Calculated properties

| Crystal | Space group | Functional | Remark | Result |
|---|---|---|---|---|
| rubidium lead oxide (Rb4PbO4) | P-421c | PBE | - | volume of the unit cell 438.8 Å³; number of formula units Z 2 |
| zirconium niobium boride (Zr2Nb2B3) | C2/m | r2SCAN+rVV10 | - | unit cell volume 210.8 Å³; number of formula units Z 2; volume per atom 15.06 Å³ |
| cerium cobalt silicide (CeCoSi2) | Cmcm | r²SCAN | - | conventional cell volume 265.6 Å³; number of formula units Z 4 |
| strontium aluminum bismuth oxide (Sr2AlBiO6) | Fm-3m | PBEsol | - | unit-cell volume 502.0 Å³; number of atoms in the cell 40 |
| NaNiOF2 | P-1 | PBE+U | - | volume of the unit cell (30 atoms) 474.0 Å³ |
| lead copper selenide (PbCu2Se2) | Pnma | r2SCAN+rVV10 | - | unit cell volume 401.8 Å³; number of atoms in the cell 20 |
| RaH2Cl4 | Fddd | r2SCAN+rVV10 | - | conventional cell volume 1476 Å³; number of formula units Z 8 |
| InBr2I | P63/mmc | HSE06 | - | cell volume 402.7 Å³; number of formula units Z 2 |
| Fe7Pd9 intermetallic | I4/mmm | HISS | not the ground state | cell volume 475.4 Å³; number of atoms in the cell 32 |
| lanthanum gallium molybdenum oxide (La3Ga3Mo2O12) | Ia-3d | r²SCAN | - | unit cell volume 2133 Å³; number of atoms in the cell 160 |
| magnesium zinc oxide (MgZnO2) | P3m1 | PBE+U | - | cell volume V 47.76 Å³; number of atoms in the cell 4 |
| ilmenite-type ZnGeO3 | - | PBEsol | - | cell volume V (hexagonal axes, 30 atoms) 298.2 Å³ |
| neodymium copper oxide (Nd2CuO4) | Cmce | r2SCAN+U | - | cell volume V (28 atoms) 367.6 Å³ |
| Cd3MgSTe3 | P3m1 | r²SCAN | - | unit cell volume 258.2 Å³; number of formula units Z 1; volume per atom 32.28 Å³ |
| Cs7RbMg4(SeO4)8·24H2O | P1 | r²SCAN | - | volume of the conventional unit cell 1523 Å³; number of atoms in the cell 124 |
| GaAlBP3 | C2221 | PBE | - | unit-cell volume (Z = 4) 415.3 Å³ |
| MoWSi6C8 | Amm2 | r²SCAN | doubtful: the cells may be in different spin or electronic states, so their differences needn't come from the stated change | volume of the conventional unit cell 358.6 Å³; number of formula units Z 2 |
| tantalum niobium phosphide (TaNbP2) | P3m1 | r²SCAN | - | cell volume V 78.94 Å³; number of atoms in the cell 4 |
| Zn | Fmmm | PBEsol | - | cell volume 58.36 Å³; number of atoms in the cell 4 |
| quartz (SiO2) | P3221 | r²SCAN | - | unit cell volume (9 atoms) 113.9 Å³ |
| LaGd3S6 | P3m1 | PBE | - | unit cell volume 248.5 Å³; number of formula units Z 1; volume per atom 24.85 Å³ |
| calcium gold phosphide (CaAuP) | P63/mmc | r²SCAN | - | conventional cell volume (6 atoms) 124.7 Å³ |
| cubic vacancy-ordered double perovskite Rb2SnI6 | - | LDA | - | conventional cell volume (36 atoms) 1369 Å³ |
| Cs3K intermetallic | Fm-3m | SCAN | - | unit cell volume 1711 Å³; number of atoms in the cell 16 |